DFT results

## Nd₄Ge₃S₁₂ (space group R3c, rhombohedral)
r2SCAN meta-GGA results
volume per atom: 23 A^3/atom

## P4/mbm Nb3B2(110) on Fm-3m TaN(100)
r2SCAN+rVV10 results
W_sep: 4.00 J/m2
shortest nearest-neighbour distance across the interface: 2.17 Å
Φ(Nb₃B₂) − Φ(TaN): 1.75 eV

## SrHf3As4 (space group P63/mmc)
r2SCAN meta-GGA results
reflectance at 450 nm: 38 %
reflectance at 550 nm: 39 %
reflectance at 633 nm: 35 %
reflectance at 650 nm: 34 %

## Rb₂Ni₃F₈ (space group C2/m, monoclinic)
r2SCAN+U results
effective mass of electrons along the crystallographic b axis: 14 mₑ
electron effective mass along the c axis: 15 mₑ

## KThF5 (space group C2/c)
r2SCAN meta-GGA results
hole eff. mass (c direction): 4.4 mₑ
effective hole mass parallel to b: 8.3 mₑ
effective mass of holes normal to the (100) plane: 17 mₑ

## I-42d CuInSe2(110) on F-43m InP(110)
r2SCAN+rVV10 results
valence band offset (CuInSe₂ relative to InP): 0.54 eV

## P63/mmc Hf(10-10) on P21/c Ba2TiO4(010)
r2SCAN+rVV10 results
remark: this method failed a lab check: work of separation
W_sep: 1.25 J/m2

## Ba2La2Cu2Fe2O11 (space group P4mm)
r2SCAN+U results
magnetization M: 0.3 μB/atom

## VCl₂·2H₂O (space group C2/m, monoclinic)
r2SCAN+U+rVV10 results
first-neighbor distance r(O–H): 0.97 Å
first-neighbor distance r(V–O): 2.11 Å
first-neighbor distance r(H–Cl): 2.22 Å

## Ce₂CdN₂Se₂ (space group P4₂/nmc, tetragonal)
r2SCAN meta-GGA results
distance to the convex hull: 18 meV/atom
cohesive energy (E_coh): 4.94 eV atom⁻¹
volumetric mass density: 6.57 g/cc

## Cs₄CrGeBr₁₂ (space group R3̄m, rhombohedral), +3% uniaxial strain along [0001]
N12 results
magnetization M: 0.1 μB/atom

## TiPd₂ (space group I4/mmm, tetragonal), at 15 GPa
OFR2 results
DOS within ~0.2 eV of E_F: 0.623 states/eV per atom
average Fermi velocity: 3.541 10⁵ m/s

## ZrVO₄ (space group I4₁/a, tetragonal), (001) surface plane, terminated by 2 O, with ZrV beneath, from the bulk band edges
HSE06 hybrid DFT results
E_vac − E_VBM: 6.6 eV

## Na₅Nd₄Si₄O₁₆F (space group I4̄, tetragonal), fluorine-on-oxygen antisite (FO), site 8g at 0.2 0.77 0.05
r2SCAN with HSE06 band edges results
zero-phonon line energy E_ZPL for capture of a hole by the defect with charge -1: 4.92 eV
relaxation energy for hole capture in charge state -1: 1.49 eV
average phonon energy ⟨ħω⟩ for hole trapping at a defect of charge -1: 73 meV
lower limit on the Huang–Rhys factor for hole capture by a center of charge -1: 20.3
classical energy barrier for hole capture by multiphonon emission at charge -1: 1.98 eV
emission peak energy for radiative hole capture in charge state -1: 3.43 eV

## Pd₂CuGa₈ (space group C2/m, monoclinic)
r2SCAN meta-GGA results
width of the hyperbolic region: 0.00 eV
mean interband ε″ (800–2500 nm): 55

## Tl₃FeS₄ (space group C2, monoclinic)
r2SCAN meta-GGA results
remark: the magnetic order is undecided
magnetization M: 0.0 μB/atom

## Ag₂CuUCl₈ (space group P2/m, monoclinic)
HSE06 hybrid DFT results
theoretical lowest direct bandgap: 1.12 eV

## In₇As₂Sb₅ (space group R3m, rhombohedral), +0.75% uniaxial strain along [11-20]
HSE06 hybrid DFT results
strain-induced change in total energy: 0.416 meV/atom
longitudinal stress in uniaxial tension (+) or compression (−): 0.528 GPa

## BaRh₂AsP (space group I4mm, tetragonal)
DFT (PBEsol) results
min. optical phonon freq. at Γ (imag. as negative): 83.80 1/cm
ab-plane electron-phonon resistivity at 300 K: 35.12 uOhm cm
c-axis electron-phonon resistivity at 300 K: 37.11 uOhm cm
electron-phonon coupling strength λ: 0.482
mean free path of electrons at 300 K: 4.465 nm

## amorphous 79.4Ta₂O₅·7.5Ga₂O₃·13.1ZrO₂
r2SCAN with HSE06's shift results
remark: a learned potential made the glass
theoretical optical band gap E_g from the Tauc plot: 4.694 eV
n at 633 nm: 2.077

## ZrTiAu2Ge4 (space group P4mm)
r2SCAN meta-GGA results
bulk resistivity times mean free path along the axis where the product is largest: 18.7 ×10⁻¹⁶ Ω m²

## Zr₂CuAs (space group P2₁/m, monoclinic)
r2SCAN meta-GGA results
shear modulus μ: 81.5 GPa
Young's modulus of elasticity: 205 GPa
lateral contraction ratio ν: 0.26
volumetric mass density: 7.39 g/cc
modulus of hydrostatic compression: 142 GPa
elastic anisotropy index Aᵁ: 0.40

## rock-salt KBr (space group Fm3̄m, cubic)
r2SCAN+rVV10 results
C11: 44.7 GPa
C12: 4.2 GPa
C44: 5.1 GPa
lab value: C11 = 34.5 GPa (NaCl type, single crystal, 298 K), C12 = 5.8 GPa (adiabatic), C44 = 5.2 GPa (NaCl structure, single crystal, 77 K, adiabatic)

## Rb₂GaNpCl₆ (space group P1̄, triclinic)
r2SCAN+rVV10 shifted to the HSE06 gap results
static refractive index n(0): 1.72
electronic part of the relative permittivity (ε_el): 2.95
n(589 nm): 1.75
birefringence Δn at long wavelengths: 0.032
Δn at 589 nm: 0.038
V_d: 30

## La₂MnNi₂ (space group Immm, orthorhombic)
r2SCAN meta-GGA results
density of states at the Fermi energy: 0.77 per eV per atom

## Nb₁₀Ge₆P (space group P3̄1m, trigonal)
r2SCAN meta-GGA results
intraband plasma frequency: 2.62 eV
root-mean-square Fermi velocity: 2.94 ×10⁵ m/s
ρλ: 23.3 ×10⁻¹⁶ Ω m²
ω_p,min: 2.61 eV
maximum plasma energy ħω_p: 2.64 eV
figure of merit ρλ along the optimal transport axis: 22.2 ×10⁻¹⁶ Ω m²

## C₄H₉NO₄Te (space group Pc, monoclinic)
rVV10 results
volume per atom: 10 A^3/atom

## RbLiTe (space group P4/nmm, tetragonal), cesium-on-rubidium substitution (CsRb), 1 in 16
AM05 results
theoretical largest energy gap near the Fermi level: 2.291 eV
theoretical energy gap between occupied and unoccupied states: 2.291 eV

## MgAu₂F₈ (space group P2₁/c, monoclinic)
r2SCAN+SOC results
SOC-induced valence-band spin splitting: 0.00 meV
linear spin-splitting coefficient for holes: 0.00 eV Å
conduction-band spin splitting: 0.00 meV
spin-splitting parameter α of the conduction band: 0.00 eV Å

## Sr₃LaRh₈ (space group R3m, rhombohedral)
r2SCAN meta-GGA results
width of the hyperbolic region: 0.00 eV
mean interband ε″ (800–2500 nm): 49

## ThBe13 (space group Fm-3c)
r2SCAN meta-GGA results
bulk elastic modulus: 119 GPa

## Sc₄Os₇Ge₆ (space group Im3̄m, cubic)
r2SCAN meta-GGA results
net spin moment μ_S from a spin-orbit calculation: 0.00 μB per formula unit